| formula | space group | functional | result |
|---|---|---|---|
| C6H9BrINO | P21/c | r2SCAN+rVV10 | volume of the conventional unit cell (76 atoms) 905.2 Å³ |
| SnZnCu2SSe3 | No. 1 | PET-MAD-S 1.6+D3(BJ) (machine-learned potential) | volume of the conventional unit cell 175.1 Å³; number of atoms in the cell 8; volume per atom 21.89 Å³ |
| Pd4Ag | R-3m | PBEsol | volume of the conventional unit cell (hexagonal axes) 223.7 Å³; number of formula units Z 3 |
| AlZnSr6 | No. 65 | MACE-MPA-0 (machine-learned potential) | volume of the conventional unit cell (16 atoms) 667.0 Å³; volume per atom 41.68 Å³ |